First-principles data

Calculations on the BaZrO3(100)/BaF2(110) interface, fit 2 with r²SCAN+rVV10 with HSE06 band edges yield a valence offset (film less substrate) of 2.12 eV and a conduction offset (film less substrate) of -2.03 eV.
With DFT-LDA, we obtain for MgLa2GeO6 (R-3) a calculated smallest direct gap of 4.543 eV.
With r2SCAN meta-GGA, we obtain for La2Ir3InGa4 (P-4m2) a bulk modulus of 123 GPa.
Calculations on Al2GeO (I-42d) with PET-OMAD-S (machine-learned potential) yield a volume of 15.8 Å³/atom.
Calculations on Au3GeBi2 (Imm2) with r2SCAN meta-GGA yield a field gradient's asymmetry (Ge) of 0.94, a quadrupole coupling size (Ge) of 4.09 MHz, a highest NQR line (Ge) of 0.630 MHz, a field gradient Vzz (Bi) of 13.7 ×10²¹ V/m² and a field gradient's asymmetry (Bi) of 0.06.
With r²SCAN+U, we obtain for BaLaBiCuO5 (P4mm) an energy of formation of -2.24 eV/atom.
Calculations on C4H6N6O5 (P21) with r²SCAN+rVV10 yield a mean electron mass of 42.00 m_e.
With r2SCAN meta-GGA, we obtain for Li2SeO4 (R-3) a rms displacement along one axis at 0 K (Li) of 0.083 Å, a rms displacement along one axis at 0 K (Se) of 0.039 Å and a rms displacement along one axis at 0 K (O) of 0.065 Å.
Calculations on In4N2PSb (P3m1) (-1% biaxial strain in the (0001) plane) with HSE06 hybrid DFT (remark: doubtful) yield an energy relative to the unstrained cell of 1.879 meV/atom.
Calculations on HfIrSn (F-43m) with r2SCAN meta-GGA yield a lattice constant a of 6.332 Å, a density of 12.81 g/cm³, a mean distance to the nearest neighbour of 2.742 Å and a shortest distance between two atoms of 2.742 Å.
Calculations on KLi2PSe4 (I-42m) with r²SCAN+rVV10 yield a mean electron mass of 0.55 m_e.
With HSE06 hybrid DFT, we obtain for Hg4Zn2S3Se3 (P3m1) (-2.25% biaxial strain in the (0001) plane) a calculated band gap of 0.36 eV.
With HSE06 hybrid DFT, we obtain for F in an interstitial position (F_i) in rutile TiO2 (P42/mnm) a transition level above valence band (+1/-1) of 1.96 eV and a transition level below conduction band (+1/-1) of 1.44 eV.
Calculations on Pd3Ni4 (R3m) with MEAM (force field) yield a shear modulus (Hill average) of 66.52 GPa, a Young's modulus (Hill average) of 178.5 GPa, an elastic constant C11 of 305.3 GPa, an elastic constant C12 of 147.9 GPa, an elastic constant C13 of 121.1 GPa and an elastic constant C33 of 300.3 GPa.
With MGGAC, we obtain for Co21B6Sn2 (Fm-3m) a net moment of 1.01 μB/atom. Measurements on it find a saturation moment per atom of 0.514 μB (tau (Cr23C6 type), per Co atom, extrapolated to 0 K and infinite field).
Calculations on Ca5Pd2Bi (I4/mcm) with r2SCAN meta-GGA yield a shear modulus of 18 GPa and a Young's modulus of 46 GPa.